{"formula": "CsN3 (I4/mcm, 16 atoms per cell, X-ray diffraction)", "source": "measured", "volume of the conventional unit cell": "346.2 Å³, or 21.64 Å³ per atom"}